[r2SCAN+rVV10] cubic CsPbCl3 (space group Pm-3m): net magnetic moment μ = 0.0 Bohr magnetons per atom
[r2SCAN+rVV10] tetragonal NaCu₄Se₄ (space group P4/mmm): net magnetic moment μ = 0.0 Bohr magnetons per atom
[r²SCAN] LiInAlP2 (space group R-3m): net magnetic moment μ = 0.0 Bohr magnetons per atom
[r²SCAN] orthorhombic Na₂Cu₄Hg₂S₅ (space group Fmm2): net magnetic moment μ = 0.0 Bohr magnetons per atom
[GGA-PBE] tetragonal CaPd₈Al₄ (space group I4/mmm): net magnetic moment μ = 0.0 Bohr magnetons per atom
[r²SCAN] trigonal Li₂VAs₂ (space group P3̄m1) (remark: the magnetic order is undecided): net magnetic moment μ = 0.3 Bohr magnetons per atom
[r2SCAN+rVV10] orthorhombic chromium sesquisulfide (Cr₂S₃) (space group Immm): net magnetic moment μ = 0.0 Bohr magnetons per atom
[r²SCAN] rhombohedral BaCaZr₂O₆ (space group R3): net magnetic moment μ = 0.0 Bohr magnetons per atom
[r2SCAN+rVV10] hexagonal Ba₂Al₂I (space group P6₃/mmc): net magnetic moment μ = 0.0 Bohr magnetons per atom
[AM05] tetragonal nickel monoaluminide (NiAl) (space group P4/mmm), with the lattice vectors of NiCu: net magnetic moment μ = 0.0 Bohr magnetons per atom
[r2SCAN+rVV10] Li2SiP2 (space group I-42d): net magnetic moment μ = 0.0 Bohr magnetons per atom
[r²SCAN] tetragonal NaZnN (space group P4/nmm): net magnetic moment μ = 0.0 Bohr magnetons per atom